DFT results

r²SCAN+rVV10 gives RbF·2H2O (space group P4mm, tetragonal) a calculated E_g of 5.93 eV.